With r2SCAN+rVV10, we obtain for Tc2Br3F3 in P2/c an energy above the ground-state hull of 64 meV per atom, an E<sub>coh</sub> per atom of 3.87 eV per atom and a calculated density of 4.52 g cm⁻³.
Calculations on Li<sub>2</sub>Fe(AsO<sub>4</sub>)(CO<sub>3</sub>) in P2<sub>1</sub>/m with r2SCAN+U yield an energy above the ground-state hull of 41 meV per atom and a calculated density of 3.17 g cm⁻³.
With r2SCAN, we obtain for Ba<sub>2</sub>(OH)<sub>2</sub>IBr in P3m1 an energy above the ground-state hull of 29 meV per atom, an E<sub>coh</sub> per atom of 4.24 eV per atom, a calculated density of 4.25 g cm⁻³ and a ΔE<sub>f</sub> with SOC of -2.111 eV per atom.
With r2SCAN+U, we obtain for NiB<sub>2</sub>O<sub>4</sub> (nickel metaborate) in C2/c an energy above the ground-state hull of 0.0 meV per atom and a calculated density of 4.46 g cm⁻³.
With r2SCAN+U, we obtain for YMn₂PaO₈ in No. 5 an energy above the ground-state hull of 92 meV per atom, a calculated density of 6.80 g cm⁻³ and a ΔE<sub>f</sub> with SOC of -2.893 eV per atom.
With r2SCAN+rVV10, we obtain for C₂H₇AgN₆O in P2₁/c, #14 an energy above the ground-state hull of 274 meV per atom, an E<sub>coh</sub> per atom of 4.01 eV per atom and a calculated density of 2.64 g cm⁻³.
With r2SCAN+rVV10, we obtain for Tl<sub>5</sub>LaSe<sub>4</sub> in C2/m an energy above the ground-state hull of 18 meV per atom, an E<sub>coh</sub> per atom of 3.57 eV per atom, a calculated density of 7.78 g cm⁻³ and a ΔE<sub>f</sub> with SOC of -0.840 eV per atom.
With r2SCAN+rVV10, we obtain for Rb<sub>4</sub>Y<sub>3</sub>PuTe<sub>8</sub> in R-3m an energy above the ground-state hull of 0.0 meV per atom, an E<sub>coh</sub> per atom of 4.11 eV per atom, a calculated density of 5.22 g cm⁻³ and a ΔE<sub>f</sub> with SOC of -1.595 eV per atom.
With r2SCAN+rVV10, we obtain for Sr2SiTe2S2 in P21/m an energy above the ground-state hull of 0.0 meV per atom, an E<sub>coh</sub> per atom of 4.37 eV per atom, a calculated density of 4.39 g cm⁻³ and a ΔE<sub>f</sub> with SOC of -1.527 eV per atom.
With r2SCAN+rVV10, we obtain for LiAgHgI<sub>4</sub> in I-4 an energy above the ground-state hull of 9 meV per atom, an E<sub>coh</sub> per atom of 2.22 eV per atom, a calculated density of 5.44 g cm⁻³ and a ΔE<sub>f</sub> with SOC of -0.591 eV per atom.
With r2SCAN, we obtain for (NH<sub>4</sub>)<sub>3</sub>Al<sub>2</sub>(PO<sub>4</sub>)<sub>3</sub> in C2/c an energy above the ground-state hull of 0.0 meV per atom, an E<sub>coh</sub> per atom of 4.60 eV per atom and a calculated density of 2.33 g cm⁻³.
Calculations on CaYb(CN<sub>2</sub>)Br<sub>2</sub> in Cm with r2SCAN yield an energy above the ground-state hull of 6 meV per atom, an E<sub>coh</sub> per atom of 4.96 eV per atom, a calculated density of 4.90 g cm⁻³ and a ΔE<sub>f</sub> with SOC of -1.521 eV per atom.
With r2SCAN+rVV10, we obtain for Ag<sub>2</sub>MgSiSe<sub>4</sub> in I-42m an energy above the ground-state hull of 55 meV per atom, an E<sub>coh</sub> per atom of 3.55 eV per atom and a calculated density of 4.89 g cm⁻³.
Calculations on RuAs<sub>3</sub> in P-1 with r2SCAN yield an energy above the ground-state hull of 27 meV per atom, an E<sub>coh</sub> per atom of 4.04 eV per atom and a calculated density of 7.39 g cm⁻³.
Calculations on AuSO<sub>4</sub> (gold(II) sulfate) in Pbca with r2SCAN+rVV10 yield an energy above the ground-state hull of 0.0 meV per atom, an E<sub>coh</sub> per atom of 3.99 eV per atom, a calculated density of 5.63 g cm⁻³ and a ΔE<sub>f</sub> with SOC of -0.948 eV per atom.
With r2SCAN, we obtain for SrSi<sub>2</sub>O<sub>5</sub> in Cmce an energy above the ground-state hull of 117 meV per atom, an E<sub>coh</sub> per atom of 6.23 eV per atom and a calculated density of 4.53 g cm⁻³.
Calculations on FeTeCl7 in P1 with r2SCAN+U+rVV10 yield an energy above the ground-state hull of 18 meV per atom, a calculated density of 2.83 g cm⁻³ and a ΔE<sub>f</sub> with SOC of -0.841 eV per atom.
With r2SCAN+rVV10, we obtain for RbHg<sub>2</sub>TcBr<sub>8</sub> in P-1 an energy above the ground-state hull of 62 meV per atom, an E<sub>coh</sub> per atom of 2.50 eV per atom, a calculated density of 5.44 g cm⁻³ and a ΔE<sub>f</sub> with SOC of -0.759 eV per atom.
Calculations on RbRhF<sub>4</sub> in I4/mcm with r2SCAN yield an energy above the ground-state hull of 14 meV per atom, an E<sub>coh</sub> per atom of 3.87 eV per atom and a calculated density of 4.72 g cm⁻³.
With r2SCAN, we obtain for RbIF<sub>8</sub> in P4/nmm an energy above the ground-state hull of 0.0 meV per atom, an E<sub>coh</sub> per atom of 2.70 eV per atom, a calculated density of 4.21 g cm⁻³ and a ΔE<sub>f</sub> with SOC of -1.787 eV per atom.
With r2SCAN+rVV10, we obtain for Pd<sub>2</sub>AuF<sub>6</sub> in C2/m an energy above the ground-state hull of 150 meV per atom, an E<sub>coh</sub> per atom of 3.19 eV per atom, a calculated density of 6.32 g cm⁻³ and a ΔE<sub>f</sub> with SOC of -1.188 eV per atom.
With r2SCAN+U, we obtain for BaCuCoF<sub>6</sub> in C2 an energy above the ground-state hull of 41 meV per atom and a calculated density of 4.43 g cm⁻³.
With r2SCAN+U, we obtain for Fe<sub>2</sub>ScF<sub>9</sub> in P-3m1 an energy above the ground-state hull of 12 meV per atom and a calculated density of 3.02 g cm⁻³.
With r2SCAN+rVV10, we obtain for BaP<sub>2</sub> in Pc an energy above the ground-state hull of 0.0 meV per atom, an E<sub>coh</sub> per atom of 4.12 eV per atom and a calculated density of 4.14 g cm⁻³.
With r2SCAN, we obtain for TlBa<sub>2</sub>ReO<sub>6</sub> in R-3 an energy above the ground-state hull of 28 meV per atom, an E<sub>coh</sub> per atom of 5.32 eV per atom, a calculated density of 7.46 g cm⁻³ and a ΔE<sub>f</sub> with SOC of -2.220 eV per atom.
Calculations on Li<sub>3</sub>PdF<sub>6</sub> in R-3 with r2SCAN yield an energy above the ground-state hull of 55 meV per atom, an E<sub>coh</sub> per atom of 3.87 eV per atom and a calculated density of 3.60 g cm⁻³.
Calculations on Rb₆RuF₁₂ in No. 148 with r2SCAN yield an energy above the ground-state hull of 70 meV per atom, an E<sub>coh</sub> per atom of 3.59 eV per atom and a calculated density of 3.03 g cm⁻³.
Calculations on Fe<sub>2</sub>PdO<sub>5</sub> in C2/c with r2SCAN+U yield an energy above the ground-state hull of 4 meV per atom and a calculated density of 5.84 g cm⁻³.
Calculations on CoP<sub>4</sub>O<sub>12</sub> in P2<sub>1</sub> with r2SCAN+U yield an energy above the ground-state hull of 88 meV per atom and a calculated density of 2.56 g cm⁻³.
With r2SCAN, we obtain for Fr2KSmF6 in Fm-3m (remark: 4f levels left out) an energy above the ground-state hull of 0.0 meV per atom, a calculated density of 5.60 g cm⁻³ and a ΔE<sub>f</sub> with SOC of -3.521 eV per atom.
With r2SCAN+rVV10, we obtain for Hg4BeSe5 in I-4 an energy above the ground-state hull of 35 meV per atom, an E<sub>coh</sub> per atom of 2.39 eV per atom, a calculated density of 7.72 g cm⁻³ and a ΔE<sub>f</sub> with SOC of -0.367 eV per atom.
Calculations on Tl<sub>2</sub>AgZnF<sub>6</sub> in I4/mmm with r2SCAN yield an energy above the ground-state hull of 48 meV per atom, an E<sub>coh</sub> per atom of 3.35 eV per atom, a calculated density of 7.48 g cm⁻³ and a ΔE<sub>f</sub> with SOC of -1.929 eV per atom.